Simulation summary

We ran hybrid DFT (HSE06) on the chlorine–vacancy complex (Cl_O–V_O) in α-aluminium oxide (No. 167) and found that its μ_spin(q = +3) is 0 μ_B, its μ_spin(q = +2) is 1 μ_B, its μ_spin(q = +1) is 0 μ_B and its μ_spin(q = 0) is 1 μ_B.